At the r²SCAN level, a Pd₅Ag₂Sn(114) slab (space group I4/mmm, tetragonal) shows a r2SCAN Ead(OH) of 0.39 eV, a r2SCAN Ead(OOH) of 3.80 eV and a r2SCAN adsorption energy difference (OH minus OOH) of -3.41 eV.